Crystal & Symmetry & Case & Functional & Result \\
\hline
LiMg₄Os₂H₁₃ & P6₃/mmc & - & r2SCAN & cell volume per atom 8.8 Å³ per atom \\
BaLaAuSeS2 & Cmcm & Nd on La's site, in the growth that favours it most & r2SCAN+rVV10 with HSE06 band edges & defect formation energy at the valence band maximum (q = +2) 0.80 eV; defect formation energy at the valence band maximum (q = 0) 0.07 eV \\